## CH4N6 [P21/c]
r2SCAN+rVV10 results
hole mass (along b): 8.3 m_e
hole mass (along a): 11 m_e